BaSrNi2O6 (P-6m2, hexagonal) was studied in r2SCAN+rVV10, where its net spin moment equals 0.00 Bohr magnetons per atom.